Formula  Space group  Case  Method  Remark  Result
Ca3TeO6  R-3, No. 148  -  DFT-r2SCAN  without LO-TO splitting  highest zone-center phonon frequency 733 cm-1
La4GeAsS2  P2/m  neutral S vacancy (site 2 of 2), 32-atom cell, from the pure elements  DFT-PBEsol  -  formation energy 4.76 eV
InGaF6  R-3, No. 148  -  DFT-r2SCAN  -  bulk modulus 30 GPa
MgBe2Te3  Cc, No. 9  nickel substitutional on magnesium (Ni_Mg)  r2SCAN+rVV10 with HSE06 band edges  -  transition level above valence band (0/-1) 1.47 eV; transition level below conduction band (0/-1) 1.29 eV
Ni3TeO8  P2, No. 3  -  r2SCAN+U  -  field gradient Vzz (Te) -2.05 ×10²¹ V/m²; field gradient's asymmetry (Te) 0.77
RhPt3  Pmmm, No. 47  -  DFT-r2SCAN  -  sizes of spin moments (with spin-orbit coupling, Rh) 0.85 μB; sizes of spin moments (with spin-orbit coupling, Pt) 0.29 μB; net spin moment (with spin-orbit coupling) 1.68 μB per formula unit
CaRh2RuO6  R3  -  DFT-r2SCAN  -  density 6.47 g/cm³
ScZnAg2  P4mm  -  DFT-PBEsol  -  lowest optical phonon at the zone centre (negative if imaginary) 117.2 cm⁻¹
YBiO2S  P3m1, No. 156  -  DFT-r2SCAN  -  energy above hull 61 meV/atom; cohesive energy 5.25 eV/atom; density 6.88 g/cm³; formation energy with spin-orbit coupling -2.152 eV/atom
Sc5Si2Se2  Cmce  -  DFT-r2SCAN  -  mean Bader basin volume (Sc) 12.1 Å³; mean Bader basin volume (Si) 27.0 Å³; mean Bader basin volume (Se) 29.7 Å³
W2TiMoTe8  P3m1, No. 156  uniaxial strain ε = +0.8% along [1-100]  rev-vdW-DF2  -  density of states within about 0.4 eV of the Fermi level 0.318 states/eV per atom; energy relative to the unstrained cell 0.405 meV/atom; uniaxial stress, positive in tension 0.714 GPa
Ta6WRu5  Immm, No. 71  -  DFT-r2SCAN  -  mean Bader charge (Ta) 1.13 e; mean Bader charge (W) -0.83 e; mean Bader charge (Ru) -1.19 e
HgZn3S2Se2  Pm, No. 6  uniaxially strained by +3% along [100], zero transverse strain  DFT-HSE06  without LO-TO splitting  highest zone-center phonon frequency 302 cm-1
La3Au2Ga9  Immm, No. 71  -  DFT-r2SCAN  -  mean Bader basin volume (La) 22.3 Å³; mean Bader basin volume (Au) 24.3 Å³; mean Bader basin volume (Ga) 19.1 Å³
TiV5  C2/m, No. 12  -  r2SCAN+rVV10  -  density of states within about 0.2 eV of the Fermi level 1.633 states/eV per atom
MnSnF6  P312  -  r2SCAN+U  -  mean electron effective mass 0.60 m_e